Simulation summary

Task: estimate the r2SCAN result for Al₃ZnSc₂ (No. 194).
Answer: states at the Fermi level per eV per atom of its element (Sc 3d) 1.26, states at the Fermi level per eV per atom of its element (Zn 3d) 0.024 and states at the Fermi level per eV per atom of its element (Al 3p) 0.26

Task: estimate the r2SCAN result for Ca2MgRh4As3 (P-4m2).
Answer: states at the Fermi level per eV per atom of its element (Ca 3d) 0.39, states at the Fermi level per eV per atom of its element (Rh 4d) 0.67, states at the Fermi level per eV per atom of its element (As 4s) 0.022 and states at the Fermi level per eV per atom of its element (As 4p) 0.60

Task: estimate the r2SCAN result for Hf5RhSb2 (I4/mcm).
Answer: states at the Fermi level per eV per atom of its element (Hf 5d) 1.15, states at the Fermi level per eV per atom of its element (Rh 4d) 0.72, states at the Fermi level per eV per atom of its element (Sb 5s) 0.015 and states at the Fermi level per eV per atom of its element (Sb 5p) 0.098

Task: estimate the r²SCAN+rVV10 result for BiLa₆Te₅ (No. 12).
Answer: states at the Fermi level per eV per atom of its element (La 5d) 0.87, states at the Fermi level per eV per atom of its element (La 4f) 0.20, states at the Fermi level per eV per atom of its element (Bi 6s) 0.004, states at the Fermi level per eV per atom of its element (Bi 6p) 0.12, states at the Fermi level per eV per atom of its element (Te 5s) 0.004 and states at the Fermi level per eV per atom of its element (Te 5p) 0.065

Q: What does r2SCAN give for Ca2Ni6SiB (R-3m)?
A: The states at the Fermi level per eV per atom of its element (Ca 3d) is 0.20, the states at the Fermi level per eV per atom of its element (Ni 3d) is 0.43, the states at the Fermi level per eV per atom of its element (Si 3p) is 0.31 and the states at the Fermi level per eV per atom of its element (B 2p) is 0.44.

Q: What does r2SCAN give for Ni₂V₄C (No. 227)?
A: The states at the Fermi level per eV per atom of its element (V 3d) is 0.32, the states at the Fermi level per eV per atom of its element (Ni 3d) is 0.16 and the states at the Fermi level per eV per atom of its element (C 2p) is 0.020.

Task: estimate the r²SCAN+U result for MoTiSr₂O₆ (No. 47).
Answer: states at the Fermi level per eV per atom of its element (Sr 4d) 0.009, states at the Fermi level per eV per atom of its element (Ti 3d) 0.010, states at the Fermi level per eV per atom of its element (Mo 4d) 0.40 and states at the Fermi level per eV per atom of its element (O 2p) 0.033

Task: estimate the r2SCAN result for SnZnPt₆ (No. 123).
Answer: states at the Fermi level per eV per atom of its element (Pt 5d) 0.85, states at the Fermi level per eV per atom of its element (Zn 3d) 0.009, states at the Fermi level per eV per atom of its element (Sn 5s) 0.096 and states at the Fermi level per eV per atom of its element (Sn 5p) 0.16

Q: What does r2SCAN give for Ga₃La₃Ge (No. 44)?
A: The states at the Fermi level per eV per atom of its element (La 5d) is 0.93, the states at the Fermi level per eV per atom of its element (La 4f) is 0.068, the states at the Fermi level per eV per atom of its element (Ga 4s) is 0.013, the states at the Fermi level per eV per atom of its element (Ga 4p) is 0.28, the states at the Fermi level per eV per atom of its element (Ge 4s) is 0.010 and the states at the Fermi level per eV per atom of its element (Ge 4p) is 0.14.

Task: estimate the r2SCAN result for AlIn₄Zn₃Sr₂ (No. 115).
Answer: states at the Fermi level per eV per atom of its element (Sr 4d) 0.36, states at the Fermi level per eV per atom of its element (Zn 3d) 0.010, states at the Fermi level per eV per atom of its element (In 5s) 0.040, states at the Fermi level per eV per atom of its element (In 5p) 0.43 and states at the Fermi level per eV per atom of its element (Al 3p) 0.19

Q: What does r2SCAN give for GaMg₁₄Ca (No. 38)?
A: The states at the Fermi level per eV per atom of its element (Ca 3d) is 0.88, the states at the Fermi level per eV per atom of its element (Ga 4s) is 0.057 and the states at the Fermi level per eV per atom of its element (Ga 4p) is 0.53.

Task: estimate the r2SCAN result for AlMg₄B₁₀ (No. 191).
Answer: states at the Fermi level per eV per atom of its element (Al 3p) 0.045 and states at the Fermi level per eV per atom of its element (B 2p) 0.24